1. CsCl-type yttrium antimonide (space group Pm$\bar{3}$m): MS-PBEl volume of the conventional unit cell 54.68 Å³, number of atoms in the cell 2
2. AlPCl$_{8}$ (space group P$\bar{4}$): PBE unit cell volume (Z = 1) 400.6 Å³, volume per atom 40.06 Å³
3. TlBS$_{2}$ (space group R$\bar{3}$c): r2SCAN+rVV10 unit cell volume (hexagonal axes) 1726 Å³, number of atoms in the cell 72
4. AlCu (space group Pm$\bar{3}$m): RPBE unit cell volume (Z = 1) 27.67 Å³
5. B2 ScMg (space group Pm-3m): PET-MAD-S 1.6 (machine-learned potential) unit-cell volume 46.71 Å³, number of atoms in the cell 2, volume per atom 23.35 Å³
6. GaSCl (space group Pmn21): PBE cell volume V 169.1 Å³, number of atoms in the cell 6
7. hafnium tetrachloride (space group P2/c): r2SCAN+D3(BJ) (remark: doubtful) volume of the conventional unit cell (10 atoms) 268.3 Å³, volume per atom 26.83 Å³
8. xenotime thulium phosphate: HSE06+D3 unit cell volume (24 atoms) 270.7 Å³, volume per atom 11.28 Å³
9. WB2 (space group Pmmn): TM volume of the conventional unit cell 56.64 Å³, number of formula units Z 2, volume per atom 9.440 Å³
10. Hg$_{3}$PbS$_{2}$Se$_{2}$ (space group Fmm2): HSE06 cell volume (Z = 4) 958.0 Å³
11. SnV (space group P2$_{1}$3): r2SCAN cell volume V (Z = 4) 141.4 Å³
12. WSiGe (space group P3$_{2}$12): LDA unit cell volume 124.8 Å³, number of atoms in the cell 9, volume per atom 13.86 Å³
13. AlSrTlF$_{6}$ (space group Imma): r2SCAN unit-cell volume (36 atoms) 567.7 Å³, volume per atom 15.77 Å³
14. Zn$_{4}$K$_{2}$Cs$_{2}$SbP$_{3}$ (space group Cm): r2SCAN unit cell volume 675.3 Å³, number of formula units Z 2
15. PdNiGe2 (space group Pmn21): PBE volume of the unit cell (8 atoms) 123.4 Å³
16. Mn$_{2}$YGe$_{2}$ (space group I4/mmm): HSE06 (remark: doubtful) unit cell volume (Z = 2) 190.3 Å³, volume per atom 19.03 Å³